First-principles data

monoclinic InIr2Y4Ge4 (No. 12) by r2SCAN -> permittivity at 633 nm (ε1) 6.5, permittivity at 633 nm (ε2) 19